Simulation summary

With HLE17, we obtain for monoclinic CsHgAlP2 in C2/m, no. 12 a calculated E_g^dir of 1.321 eV.